## intermetallic V3Fe2Pt (space group P3m1)
PBEsol+DMFT results
Sommerfeld coefficient: 47.808 mJ/(mol K²)

## intermetallic W2MoCo3 (space group Pmm2), under 6 GPa pressure
PBEsol+DMFT results
Sommerfeld coefficient: 19.488 mJ/(mol K²)

## zirconium iron silicide Zr3Fe4Si4 (space group Immm)
r²SCAN results
energy above hull (E_hull): 19 meV/atom
cohesive energy: 5.57 eV atom⁻¹
D(EF): 0.48 per eV per atom
bare linear specific-heat coefficient γb: 12.5 mJ/(mol K²)
density: 6.24 g cm⁻³

## intermetallic CoRhGa2 (space group P4/mmm)
r²SCAN results
energy above hull (E_hull): 22 meV/atom
cohesive energy: 4.40 eV atom⁻¹
D(EF): 0.27 per eV per atom
bare linear specific-heat coefficient γb: 2.56 mJ/(mol K²)
density: 9.74 g cm⁻³

## melt-quenched amorphous Ge43Si21S36
r²SCAN+rVV10 results
remark: a learned potential made the glass
phonon entropy at 300 K: 3.51 k_B per atom
ZPVE: 43.7 meV/atom

## strontium zinc tantalum oxide Sr2ZnTaO6 (space group P2_1/c)
r²SCAN results
energy above hull (E_hull): 69 meV/atom
cohesive energy: 5.74 eV atom⁻¹
D(EF): 0.33 per eV per atom
bare linear specific-heat coefficient γb: 7.7 mJ/(mol K²)
density: 6.82 g cm⁻³
energy of formation including the spin-orbit interaction: -2.732 eV atom⁻¹

## TlGaSe2 (space group I-4m2)
a learned potential, harmonic, at constant volume, without any electrons' part, on a structure that the potential relaxed and DFT didn't results
MLIP harmonic CV(298 K): 96.0 J/(mol K)

## intermetallic Ba2PdCuBi2 (space group P-6m2)
r²SCAN+rVV10 results
energy above hull (E_hull): 44 meV/atom
cohesive energy: 3.79 eV atom⁻¹
D(EF): 0.25 per eV per atom
bare linear specific-heat coefficient γb: 3.60 mJ/(mol K²)
density: 7.74 g cm⁻³
energy of formation including the spin-orbit interaction: -0.751 eV atom⁻¹

## cadmium manganese oxide Cd3MnO4 (space group I4/mmm), element: O
r²SCAN+U, harmonic, at constant volume results
harmonic isochoric heat capacity at 298 K from r2SCAN with a Hubbard U correction: 176.0 J/(mol K)

## lanthanum iron gallium oxide La4FeGa3O12 (space group P-1)
r²SCAN+U results
Cv(50 K): 66 J/(mol K)
Cv(100 K): 178 J/(mol K)
Cv(200 K): 332 J/(mol K)
Cv(298 K): 404 J/(mol K)
Cv(600 K): 470 J/(mol K)
Cv(1000 K): 488 J/(mol K)

## IrRu3O8 (space group R-3)
PBEsol+DMFT results
Sommerfeld coefficient: 20.11 mJ/(mol K²)

## intermetallic BaPtIn2Sn (space group I4mm)
r²SCAN results
energy above hull (E_hull): 0.0 meV/atom
cohesive energy: 3.89 eV atom⁻¹
D(EF): 0.42 per eV per atom
bare linear specific-heat coefficient γb: 5.00 mJ/(mol K²)
density: 8.35 g cm⁻³
energy of formation including the spin-orbit interaction: -0.727 eV atom⁻¹

## lithium iron oxide Li6FeO6 (space group R-3)
r²SCAN+U results
energy above hull (E_hull): 64 meV/atom
D(EF): 0.29 per eV per atom
bare linear specific-heat coefficient γb: 9.0 mJ/(mol K²)
density: 2.82 g cm⁻³

## NiPd5 (space group P-62m)
PBEsol+DMFT results
Sommerfeld coefficient: 45.900 mJ/(mol K²)

## barium gold fluoride BaAu2F8 (space group I-4)
r²SCAN results
Cv(50 K): 85 J/(mol K)
Cv(100 K): 143 J/(mol K)
Cv(200 K): 204 J/(mol K)
Cv(298 K): 232 J/(mol K)
Cv(600 K): 262 J/(mol K)
Cv(1000 K): 270 J/(mol K)

## chromium silver selenide CrAg3Se4 (space group P-43m)
PBEsol+DMFT results
Sommerfeld coefficient: 56.352 mJ/(mol K²)

## VWSiC3 (space group Cm)
PBEsol+DMFT results
Sommerfeld coefficient: 6.996 mJ/(mol K²)

## intermetallic Ti3PdAl2, (100)-oriented film, t_film ≈ 10 Å, surface ∥ parent {110}_tet, In replacing the outermost Al
PBEsol+DMFT results
Sommerfeld coefficient: 27.126 mJ/(mol K²)

## intermetallic MnPd6Pt2 (space group C2/m)
r²SCAN results
energy above hull (E_hull): 25 meV/atom
cohesive energy: 4.54 eV atom⁻¹
D(EF): 1.39 per eV per atom
bare linear specific-heat coefficient γb: 29.43 mJ/(mol K²)
density: 13.38 g cm⁻³
energy of formation including the spin-orbit interaction: -0.188 eV atom⁻¹

## intermetallic Pd6CuZn5 (space group Cmmm)
r²SCAN results
energy above hull (E_hull): 0.0 meV/atom
cohesive energy: 3.53 eV atom⁻¹
D(EF): 0.22 per eV per atom
bare linear specific-heat coefficient γb: 6.1 mJ/(mol K²)
density: 10.32 g cm⁻³

## lithium copper germanide LiCu2Ge (space group Fm-3m)
r²SCAN results
energy above hull (E_hull): 16 meV/atom
cohesive energy: 3.48 eV atom⁻¹
D(EF): 0.23 per eV per atom
bare linear specific-heat coefficient γb: 2.12 mJ/(mol K²)
density: 6.91 g cm⁻³

## intermetallic Ca2RuZn2 (space group Immm)
r²SCAN results
energy above hull (E_hull): 69 meV/atom
cohesive energy: 2.83 eV atom⁻¹
D(EF): 0.55 per eV per atom
bare linear specific-heat coefficient γb: 6.45 mJ/(mol K²)
density: 4.81 g cm⁻³

## ScPtAu2 (space group P4mm)
r²SCAN results
energy above hull (E_hull): 68 meV/atom
cohesive energy: 4.91 eV atom⁻¹
D(EF): 0.26 per eV per atom
bare linear specific-heat coefficient γb: 2.44 mJ/(mol K²)
density: 14.98 g cm⁻³
energy of formation including the spin-orbit interaction: -0.763 eV atom⁻¹

## intermetallic Hf2FeCu (space group P4/mmm)
PBEsol+DMFT results
Sommerfeld coefficient: 9.520 mJ/(mol K²)

## intermetallic Ti4CoPt (space group P4/mmm)
PBEsol+DMFT results
Sommerfeld coefficient: 17.370 mJ/(mol K²)

## copper iron tin sulfide Cu6FeSnS8 (space group F-43m)
r²SCAN results
energy above hull (E_hull): 12 meV/atom
cohesive energy: 3.85 eV atom⁻¹
D(EF): 0.56 per eV per atom
bare linear specific-heat coefficient γb: 21.0 mJ/(mol K²)
density: 4.57 g cm⁻³
energy of formation including the spin-orbit interaction: -0.414 eV atom⁻¹

## amorphous B72Si20C8 at 2.234 g/cm³
r²SCAN+rVV10 results
remark: a learned potential made the glass
phonon entropy at 300 K: 1.25 k_B per atom
ZPVE: 104 meV/atom

## Sc2B3C2 (space group Cmmm)
r²SCAN results
energy above hull (E_hull): 44 meV/atom
cohesive energy: 6.64 eV atom⁻¹
D(EF): 0.28 per eV per atom
bare linear specific-heat coefficient γb: 4.55 mJ/(mol K²)
density: 3.35 g cm⁻³

## Y2SiS (space group I4_1/amd)
r²SCAN results
energy above hull (E_hull): 17 meV/atom
cohesive energy: 5.58 eV atom⁻¹
D(EF): 0.15 per eV per atom
bare linear specific-heat coefficient γb: 1.44 mJ/(mol K²)
density: 4.24 g cm⁻³

## PbB4O7 (space group Pmn2_1)
r²SCAN results
vibrational entropy at 50 K: 12 J/(mol K)
vibrational entropy at 100 K: 34 J/(mol K)
vibrational entropy at 200 K: 83 J/(mol K)
vibrational entropy at 298 K: 134 J/(mol K)
vibrational entropy at 600 K: 275 J/(mol K)
vibrational entropy at 1000 K: 408 J/(mol K)
observed: standard entropy = 166.94 J/(mol K)

## bismuth zinc manganese oxide Bi2ZnMnO6 (space group R3)
r²SCAN+U results
vibrational entropy at 50 K: 24 J/(mol K)
vibrational entropy at 100 K: 70 J/(mol K)
vibrational entropy at 200 K: 159 J/(mol K)
vibrational entropy at 298 K: 234 J/(mol K)
vibrational entropy at 600 K: 389 J/(mol K)
vibrational entropy at 1000 K: 512 J/(mol K)

## Sc2Mg3Ag4 (space group P-3m1)
r²SCAN results
energy above hull (E_hull): 30 meV/atom
cohesive energy: 2.95 eV atom⁻¹
D(EF): 0.57 per eV per atom
bare linear specific-heat coefficient γb: 12.15 mJ/(mol K²)
density: 5.67 g cm⁻³